Compound	Space group	Theory	Result
Ru3Ga2B2	Cmmm, #65	PET-MAD-S 1.6 (machine-learned potential)	volume of the unit cell 158.5 Å³; number of atoms in the cell 14
KNa2Au3BiSb	R3m, #160	WC	volume of the unit cell (hexagonal axes) 626.4 Å³; number of formula units Z 3
LaLuO3	R-3	r2SCANh	volume of the unit cell (hexagonal axes, Z = 6) 463.8 Å³
MnAl4	Im-3m, #229	HSE	volume of the unit cell (Z = 2) 184.1 Å³
AuO2	Fm-3m	r²SCAN	volume of the unit cell 135.6 Å³; number of formula units Z 4
Mg2PdNi	P4/mmm, #123	r²SCAN	volume of the unit cell 58.99 Å³; number of formula units Z 1; volume per atom 14.75 Å³
V5Ga4	I4/mmm	r²SCAN	volume of the unit cell (18 atoms) 251.7 Å³
LaCu2MnFeTc3O12	P1	r2SCAN+U+rVV10	volume of the unit cell 215.6 Å³; number of atoms in the cell 20
KCr2Te4	R-3m	r2SCAN+rVV10	volume of the unit cell (hexagonal axes, Z = 3) 580.2 Å³; volume per atom 27.63 Å³
LaAuAl	Imm2, #44	PET-OMat-S (machine-learned potential)	volume of the unit cell 286.0 Å³; number of atoms in the cell 12; volume per atom 23.83 Å³
Lu2AgGa	Fm-3m, #225	r²SCAN	volume of the unit cell (Z = 4) 345.9 Å³
NiOsO3(OH)	Pc	r2SCAN+U	volume of the unit cell 130.3 Å³; number of formula units Z 2
Nb2SbSe2	P21/m, #11	r2SCAN+rVV10	volume of the unit cell 215.3 Å³; number of atoms in the cell 10; volume per atom 21.53 Å³
ScHfC2	P63/mmc	HSE	volume of the unit cell 100.6 Å³; number of formula units Z 2
VMo2S4	C2/m, #12	r²SCAN	volume of the unit cell 230.8 Å³; number of formula units Z 2
Ga3Al2P4Bi	R3m, #160	GFN1-xTB (tight binding)	volume of the unit cell (hexagonal axes) 736.2 Å³; number of atoms in the cell 30
Pb2SeTe	P4/nmm	LDA	volume of the unit cell 242.1 Å³; number of formula units Z 2
CaZnAl	C2/m, #12	r2SCAN+SOC	volume of the unit cell (12 atoms) 258.0 Å³
La4Al3GaO12	P-1	r²SCAN	volume of the unit cell 222.6 Å³; number of atoms in the cell 20; volume per atom 11.13 Å³
MnSbO4	P2/c, #13	GGA-PBEsol	volume of the unit cell 129.4 Å³; number of formula units Z 2; volume per atom 10.78 Å³
Cs2La2ZnCdSe6	Amm2, #38	GGA-PBEsol	volume of the unit cell 777.0 Å³; number of atoms in the cell 24
Ca2La4CoNi3	Cm, #8	r²SCAN	volume of the unit cell 530.8 Å³; number of formula units Z 2; volume per atom 26.54 Å³
TaWFe4	F-43m, #216	r²SCAN	volume of the unit cell (24 atoms) 315.4 Å³
MoSi14PN32	P1	r²SCAN	volume of the unit cell 359.0 Å³; number of atoms in the cell 48
TaNbVSi6	P2, #3	GGA-PBE	volume of the unit cell (9 atoms) 127.1 Å³; volume per atom 14.12 Å³
CoNi2AgAl4	Pmmm	GGA-PBE	volume of the unit cell 104.5 Å³; number of formula units Z 1
PtPdS4	P21/c	rev-vdW-DF2	volume of the unit cell 234.8 Å³; number of formula units Z 2; volume per atom 19.57 Å³
S2O3Cl4	P-1, #2	r2SCAN+D4	volume of the unit cell 373.3 Å³; number of formula units Z 2
CuCo4InS8	F-43m, #216	r²SCAN	volume of the unit cell 906.6 Å³; number of formula units Z 4
KSeH	P21/m	r2SCAN+rVV10	volume of the unit cell (Z = 2) 149.2 Å³
needle-like strontium hafnium selenide	Pnma, #62	r²SCAN	volume of the unit cell 529.0 Å³; number of atoms in the cell 20; volume per atom 26.45 Å³
AgSbSn2	P4/mmm, #123	GGA-PBEsol	volume of the unit cell (4 atoms) 94.79 Å³